Ca3Pd3Al (Cmcm) by DFT-r2SCAN -> formation energy per atom -0.74 eV per atom
intermetallic CaMgZn4 (F-43m) by DFT-r2SCAN -> formation energy per atom -0.21 eV per atom
lead mercury iodide Pb2HgI4 (R-3m) by r2SCAN+rVV10 -> formation energy per atom -0.57 eV per atom
Ca3AsClBr2 (P4/mmm) by DFT-r2SCAN -> formation energy per atom -2.18 eV per atom
intermetallic Cr4Fe2PtNi3 (P4mm) by DFT-PBEsol (remark: doubtful) -> formation energy per atom 0.13 eV per atom
barium tantalum selenide Ba3Ta2Se9 (P21/c) by r2SCANh -> formation energy per atom -1.55 eV per atom
titanium molybdenum tin carbide Ti2Mo2SnC3 (P63/mmc) by DFT-r2SCAN -> formation energy per atom -0.51 eV per atom
Cu2LaSbO2SSe (Imm2) by DFT-HSE06 -> formation energy per atom -1.49 eV per atom
TiO2(H) by r2SCAN+U -> formation energy per atom -3.24 eV per atom; vs measured: TiO2 (phase not stated): formation enthalpy -939.7 kJ/mol (298.15 K)
Nb3VCu8 (C2/m) by BEEF-vdW -> formation energy per atom 0.14 eV per atom
magnesium mercury sulfide MgHg2S3 (P-3m1) by DFT-HSE06 (remark: doubtful: it includes the strain energy of another functional's geometry) -> formation energy per atom -0.47 eV per atom
bismuth molybdenum oxide Bi2MoO6 (P21/c) by r2SCAN+rVV10 -> formation energy per atom -1.78 eV per atom